Task: estimate the AM05 result for Ag$_{2}$Ca$_{3}$Ga (space group P4/mmm, tetragonal).
Answer: density of states within about 0.2 eV of the Fermi level 0.611 states/eV per atom